Simulation summary

Compound	Space group	Functional	Remark	Result	measured
rhombohedral Rb3K2CuSb2	R-3m	r²SCAN+rVV10	-	energy above the convex hull 0.0 meV/atom; atomisation energy per atom 2.25 eV atom⁻¹; density 3.63 g/cc; energy of formation including the spin-orbit interaction -0.490 eV atom⁻¹	-
monoclinic SrFe2O4	P2_1/m	r²SCAN+U	-	energy above the convex hull 20 meV/atom; density 4.99 g/cc	-
LiTlNpBr5	C2/c	r²SCAN+U	-	energy above the convex hull 51 meV/atom; density 4.91 g/cc	-
C22H20CdN6O10	P-1	r²SCAN+rVV10	-	energy above the convex hull 179 meV/atom; atomisation energy per atom 5.08 eV atom⁻¹; density 1.91 g/cc	-
monoclinic Rb3Sr2NpSe6	C2/m	r²SCAN+rVV10	-	energy above the convex hull 25 meV/atom; atomisation energy per atom 4.05 eV atom⁻¹; density 4.83 g/cc; energy of formation including the spin-orbit interaction -1.762 eV atom⁻¹	-
rhombohedral Ac6MoO12	R-3	r2SCAN	-	energy above the convex hull 31 meV/atom; atomisation energy per atom 6.57 eV atom⁻¹; density 8.20 g/cc; energy of formation including the spin-orbit interaction -3.362 eV atom⁻¹	-
monoclinic BaSn2O3	C2	r2SCAN	-	energy above the convex hull 92 meV/atom; atomisation energy per atom 4.81 eV atom⁻¹; density 5.49 g/cc; energy of formation including the spin-orbit interaction -1.954 eV atom⁻¹	-
trigonal TlGeAsO6	P312	r2SCAN	-	energy above the convex hull 0.0 meV/atom; atomisation energy per atom 4.25 eV atom⁻¹; density 7.48 g/cc; energy of formation including the spin-orbit interaction -1.361 eV atom⁻¹	-
monoclinic boron disulfide	P2_1/c	r²SCAN+rVV10	-	energy above the convex hull 0.0 meV/atom; atomisation energy per atom 4.60 eV atom⁻¹; density 2.04 g/cc	BS2 (phase not stated): density = 1.55 g/cm³ (298 K)
monoclinic Pr2ZnMnO6	C2/m	r²SCAN+U	4f levels left out	energy above the convex hull 0.0 meV/atom; density 7.10 g/cc; total magnetic moment without the 4f contribution 0.00 μB per formula unit	-
YAg2F6	C2/m	r2SCAN	-	energy above the convex hull 95 meV/atom; atomisation energy per atom 4.29 eV atom⁻¹; density 4.94 g/cc	-
monoclinic C4H6N8S2	P2_1/c	r²SCAN+rVV10	-	energy above the convex hull 337 meV/atom; atomisation energy per atom 4.31 eV atom⁻¹; density 1.76 g/cc	-